UAu$_{2}$ (space group Cmmm), +3% (001) biaxial strain; GGA-PBEsol; maximum first-shell bond length around gold: 3.195 Å; out-of-plane strain ε$_{⊥}$ for the (001) orientation: -2.272 %